Simulation summary

With PBEsol, we obtain for MoSi4C5 (P3m1) a volume of the conventional unit cell of 108.1 Å³ and a number of formula units Z of 1.

Calculations on CsKRb2Li4Te4 (I4mm, tetragonal) with r²SCAN+D4 yield a volume of the unit cell of 778.5 Å³ and a number of atoms in the cell of 24.

Calculations on intermetallic V2CrTi (P4/mmm, tetragonal) with MS-B86bl yield a unit-cell volume of 54.19 Å³ and a number of atoms in the cell of 4.

With r²SCAN, we obtain for calcium copper nickel telluride (CaCuNiTe3) (Ama2, orthorhombic) a cell volume V of 636.0 Å³ and a number of formula units Z of 4.